Computed values

compound; space group; method; B0 [GPa]
Ta3O7F; #65; DFT (r2SCAN); 256